Calculated properties

We ran r²SCAN on monoclinic sodium silver fluoride Na₂AgF₄ in P2₁/c (temp. 300 K) and found that its frequency below which heat is carried (50%) is 49 cm-1 and its frequency below which heat is carried (90%) is 160 cm-1. We ran r²SCAN on orthorhombic yttrium bismuth hafnium oxide YBiHf₂O₈ in Fmm2 and found that its density is 9.00 g/cm³, its energy above competing phases is 47 meV/atom and its cohesive energy is 6.45 eV/atom. When monoclinic SrZnSO₅ in C2/c is calculated with GGA-PBEsol, the lowest optical phonon at the zone centre (negative if imaginary) is -212.9 cm⁻¹, the mean electronic relative permittivity is 4.339 and the long-wavelength refractive index (mean over directions) is 2.083. We ran r2SCAN + SOC on holes in BaHBr in P4/nmm and found that its Seebeck coefficient at 900 K (doping 1e+18 per cm³) is 699 μV/K, its Seebeck coefficient at 900 K (doping 1e+19 per cm³) is 501 μV/K, its Seebeck coefficient at 900 K (doping 1e+20 per cm³) is 306 μV/K and its Seebeck coefficient at 900 K (doping 1e+21 per cm³) is 140 μV/K. When an O-site vacancy in tetragonal barium hafnium oxide Ba₃Hf₂O₇ in I4/mmm (on the 2b lattice site at 0, 0, 0.5) is calculated with r2SCAN with HSE06 band edges (remark: further charges may be stable), the unpaired electrons (charge +2) is 0.00, the unpaired electrons (charge +1) is 1 and the unpaired electrons (charge 0) is 0.00. We ran r2SCAN+rVV10 with HSE06 band edges on an In-on-Zn antisite defect in triclinic ZnIn₂TeSe₃ in P1 (defect formation energy minimized over growth conditions) and found that its formation energy with Fermi level in mid gap is -0.06 eV. When trigonal copper scandium gallium oxide Cu₂ScGaO₄ in P-3m1 is calculated with r²SCAN, the electron Frohlich coupling is 0.909, the electron polaron binding is 63 meV, the electron polaron mass is 0.59 m_e, the hole Frohlich coupling is 2.73, the hole polaron binding is 195 meV and the mean longitudinal polar phonon is 68 meV. We ran r²SCAN on TiNi2Zn in P4/mmm and found that its energy of formation is -0.35 eV per atom. When Pb on Bi's site in rhombohedral BiAlO3 in R3c is calculated with DD-RSH-CAM, the transition level above valence band (+1/-1) is 1.47 eV and the transition level below conduction band (+1/-1) is 3.22 eV. We ran r2SCAN with HSE06 band edges on an In-site vacancy in trigonal scandium indium oxide Sc₄In₂O₉ in P-3c1 (defect formation energy minimized over growth conditions) and found that its formation energy with Fermi level at valence band top (charge +2) is 3.52 eV, its formation energy with Fermi level at valence band top (charge +1) is 4.61 eV, its formation energy with Fermi level at valence band top (charge 0) is 5.83 eV, its formation energy with Fermi level at valence band top (charge -2) is 8.35 eV and its formation energy with Fermi level at valence band top (charge -3) is 10.18 eV. When orthorhombic hafnium zirconium titanium silicide Hf₂ZrTiSi₂ in Fmm2 is calculated with r²SCAN, the density is 8.470 g/cm³, the mean distance to the nearest neighbour is 2.696 Å, the lattice constant a is 5.143 Å, the lattice constant b is 9.147 Å, the lattice constant c is 9.207 Å and the mean distance from the Ti site to its 15 nearest neighbours is 3.137 Å. We ran r²SCAN on orthorhombic uranium tin sulfide U₂Sn₂S₇ in Imm2 and found that its distance to the next valence band of its spin is 0.02 eV. We ran MS2 on HZO (HfZrO₄) in Cmmm and found that its energy of formation is -3.63 eV per atom. We ran r²SCAN on trigonal intermetallic HfZr₂Mn₉ in P3m1 and found that its field gradient Vzz (Hf) is -4.03 ×10²¹ V/m², its field gradient's asymmetry (Hf) is 0.24, its quadrupole coupling size (Hf) is 329 MHz and its highest NQR line (Hf) is 70.0 MHz. We ran r²SCAN on triclinic lithium tantalum oxide Li₈Ta₂O₉ in P-1 and found that its nearest neighbours (Ta–O) is 1.90 Å and its nearest neighbours (Li–O) is 1.91 Å. We ran r2SCAN+rVV10 on monoclinic K₂CeSb₂S₆ in C2/m and found that its quadrupole coupling size (Sb) is 31.5 MHz and its highest NQR line (Sb) is 8.75 MHz.